| crystal | case | theory | remark | result |
|---|---|---|---|---|
| amorphous ZrO2 | Re on Zr's site, mean over sites, Fermi level at the valence band's top, against hcp Re and ω-Zr | r2SCAN | the same calculation in HSE06 failed its lab check; a learned potential made the glass | formation energy for q = +3 2.31 eV; formation energy for q = +2 3.51 eV; formation energy for q = +1 5.46 eV; formation energy for q = 0 7.87 eV; formation energy for q = -1 11.17 eV |
| amorphous silicon-nitrogen-oxygen (40 at.% Si, 40 at.% N and 20 at.% O) | Br atom occupying a N site, site-averaged, E$_{F}$ at the VBM, chemical potentials from solid Br$_{2}$ and N$_{2}$ molecules | r2SCAN | the same calculation in HSE06 failed its lab check in oxides; a learned potential made the glass; a lower structure may be missing | formation energy for q = +2 1.57 eV; formation energy for q = +1 2.38 eV; formation energy for q = 0 2.59 eV; formation energy for q = -1 5.47 eV |
| amorphous zirconium-aluminum-oxygen (18.2 at.% Zr, 18.2 at.% Al and 63.6 at.% O) | vanadium atom occupying a Zr site, site average, Fermi energy at the valence band edge, referenced to body-centred cubic V and hexagonal ω-Zr | r2SCAN | the same calculation in HSE06 failed its lab check; a learned potential made the glass | formation energy for q = +1 2.27 eV; formation energy for q = 0 3.84 eV; formation energy for q = -1 6.21 eV; formation energy for q = -2 9.91 eV |
| amorphous SnO2 | Cu on Sn's site, mean over sites, Fermi level at the valence band's top, against fcc Cu and grey Sn | r2SCAN | the same calculation in HSE06 failed its lab check; a learned potential made the glass | formation energy for q = 0 5.04 eV; formation energy for q = -1 5.57 eV; formation energy for q = -2 6.86 eV; formation energy for q = -3 9.63 eV |